Calculated properties

1. LuLiP$_4$O$_{12}$ (C2/c, #15): r²SCAN average Bader charge of Li 0.91 e, average Bader charge of Lu 2.38 e, average Bader charge of P 3.89 e, average Bader charge of O -1.57 e
2. CuAc$_2$O$_4$ (I4/mmm, #139): r2SCAN+U average Bader charge of Cu 1.13 e, average Bader charge of Ac 2.23 e, average Bader charge of O -1.40 e
3. Y4RhS3 (Cmmm): r²SCAN average Bader charge of Y 1.75 e, average Bader charge of Rh -2.19 e, average Bader charge of S -1.61 e
4. Re$_3$P$_4$ (C2/m, #12): r²SCAN average Bader charge of Re 0.50 e, average Bader charge of P -0.38 e
5. LuCu6O8 (Fm-3m): r²SCAN average Bader charge of Lu 2.24 e, average Bader charge of Cu 1.12 e, average Bader charge of O -1.12 e
6. Ga$_5$CoSr (P4/mmm, #123): r²SCAN average Bader charge of Sr 1.17 e, average Bader charge of Co -0.53 e, average Bader charge of Ga -0.13 e
7. GaIn$_2$TlSe$_4$ (I222, #23): r2SCAN+rVV10 average Bader charge of Tl 0.55 e, average Bader charge of In 0.89 e, average Bader charge of Ga 1.06 e, average Bader charge of Se -0.85 e
8. InAuAgHf (F-43m, #216): r²SCAN average Bader charge of Hf 1.68 e, average Bader charge of Ag -0.69 e, average Bader charge of Au -1.34 e, average Bader charge of In 0.36 e
9. CrLi$_5$Br$_2$Cl$_6$ (Cmmm, #65): r2SCAN+U average Bader charge of Li 0.91 e, average Bader charge of Cr 1.61 e, average Bader charge of Br -0.69 e, average Bader charge of Cl -0.80 e
10. La$_3$Te$_2$S$_2$ (C2/m, #12): r2SCAN+rVV10 average Bader charge of La 1.75 e, average Bader charge of Te -1.30 e, average Bader charge of S -1.33 e
11. Al$_4$ZrC$_4$ (P-3m1, #164): r²SCAN average Bader charge of Zr 2.03 e, average Bader charge of Al 2.37 e, average Bader charge of C -2.88 e
12. UMnMgO$_6$ (P4$_2$nm, #102): r2SCAN+U average Bader charge of Mg 1.77 e, average Bader charge of Mn 2.05 e, average Bader charge of U 3.05 e, average Bader charge of O -1.14 e
13. MgIr3Al2 (P4/mmm): r²SCAN average Bader charge of Mg 1.62 e, average Bader charge of Ir -2.06 e, average Bader charge of Al 2.27 e
14. CuAsSe$_2$ (Pna2$_1$, #33): r²SCAN average Bader charge of Cu 0.44 e, average Bader charge of As 0.53 e, average Bader charge of Se -0.49 e
15. Ca2Pt4AgGe3 (P-4m2): r²SCAN average Bader charge of Ca 1.47 e, average Bader charge of Pt -0.98 e, average Bader charge of Ag -0.02 e, average Bader charge of Ge 0.33 e
16. InIr$_2$Mg$_3$La$_3$ (P-62m, #189): r²SCAN average Bader charge of La 1.31 e, average Bader charge of Mg 1.37 e, average Bader charge of Ir -2.61 e, average Bader charge of In -2.81 e
17. Sc$_2$H$_2$BrCl$_3$ (P3m1, #156): r2SCAN+rVV10 average Bader charge of Sc 1.89 e, average Bader charge of H -0.57 e, average Bader charge of Br -0.60 e, average Bader charge of Cl -0.68 e
18. Hf4Co4Si7 (I4/mmm): r²SCAN average Bader charge of Hf 1.44 e, average Bader charge of Co -0.67 e, average Bader charge of Si -0.44 e
19. NpSrTl$_2$F$_8$ (Pmmm, #47): r2SCAN+U average Bader charge of Tl 0.88 e, average Bader charge of Sr 1.74 e, average Bader charge of Np 2.83 e, average Bader charge of F -0.79 e
20. Ca5In (P4/mmm): r²SCAN average Bader charge of Ca 0.42 e, average Bader charge of In -2.08 e
21. Ca3MgIr3 (Cmcm): r²SCAN average Bader charge of Ca 1.35 e, average Bader charge of Mg 1.44 e, average Bader charge of Ir -1.83 e
22. Y$_8$CAs$_3$Se$_4$ (R-3m, #166): r²SCAN average Bader charge of Y 1.79 e, average Bader charge of C -2.39 e, average Bader charge of As -1.95 e, average Bader charge of Se -1.51 e
23. Cs3KF4 (Cmmm): r²SCAN average Bader charge of Cs 0.89 e, average Bader charge of K 0.89 e, average Bader charge of F -0.89 e
24. C16H22O10Pb2 (P-1): r2SCAN+rVV10 average Bader charge of Pb 1.48 e, average Bader charge of H 0.10 e, average Bader charge of C 0.46 e, average Bader charge of O -1.26 e